DFT results

HSE12 predicts that MnAu<sub>5</sub>Al (P4/mmm) has a unit cell volume of 125.2 Å³ and a number of atoms in the cell of 7. PBEsol predicts that Cu<sub>2</sub>Pt<sub>3</sub> (P-3m1) has a unit cell volume (5 atoms) of 73.23 Å³. HSE06 gives ThPtGe (P6<sub>3</sub>mc) a unit cell volume (Z = 2) of 129.6 Å³ and a volume per atom of 21.60 Å³. r2SCAN gives beta-beryllium iodide a unit cell volume of 3425 Å³ and a number of atoms in the cell of 96. HSE06 gives Hf<sub>2</sub>MoC<sub>2</sub>N (Imm2) a unit cell volume of 137.3 Å³ and a number of atoms in the cell of 12. PET-OMAD-S (machine-learned potential) gives defect stannite zinc gallium selenide a volume of the conventional unit cell (Z = 2) of 327.0 Å³ and a volume per atom of 23.35 Å³. r2SCAN gives NaSr<sub>4</sub>Nb<sub>3</sub>O<sub>12</sub> (R-3) a unit cell volume (hexagonal axes) of 804.0 Å³ and a number of formula units Z of 3. HSE06 gives InAl<sub>2</sub>GaO<sub>6</sub> (Cm) a cell volume V of 215.7 Å³, a number of formula units Z of 2 and a volume per atom of 10.79 Å³. rVV10 predicts that YHSeS (Pm) has a cell volume (Z = 2) of 184.6 Å³ and a volume per atom of 23.08 Å³. PBE gives cesium hexaiodostannate (Fm-3m) a cell volume V of 1747 Å³ and a number of atoms in the cell of 36. TM predicts that TiPtSi (Pnma) has a volume of the conventional unit cell (Z = 4) of 174.9 Å³ and a volume per atom of 14.57 Å³. rSCAN gives ordered In<sub>0.75</sub>Ga<sub>0.25</sub>N (P-43m) a unit cell volume of 115.7 Å³, a number of atoms in the cell of 8 and a volume per atom of 14.46 Å³.